- ScSi in contact with InGaP<sub>2</sub>(001): r2SCAN with HSE06 band edges (remark: this method failed a lab check: a barrier's change between two contacts on one III–V crystal; this method failed a lab check: a barrier's change between two nitrides or other such compounds on Si or Ge) electron barrier 0.612 eV, hole barrier 1.12 eV
- β-gallia-structured Ga<sub>2</sub>O<sub>3</sub>(100) with an Au(111) overlayer: r2SCAN+rVV10 with HSE06 band edges electron barrier 1.09 eV [lab value: Au on Ga2O3 (β): Schottky barrier for electrons 1.1 eV (n-type, e-beam evaporated contact, ideality factor 1.08, I-V)]
- Cmcm TiSi2(010) on F-43m ZnTe(110): r2SCAN+rVV10 with HSE06 band edges (remark: this method failed a lab check: a barrier's change between two metals on one substrate) electron barrier 1.29 eV, hole barrier 0.75 eV
- ZrTe<sub>2</sub>/ML InSe junction: r2SCAN+rVV10 with HSE06 band edges (remark: this method failed a lab check: a barrier's change between two contacts, against spectra) electron barrier 0.959 eV, hole barrier 1.453 eV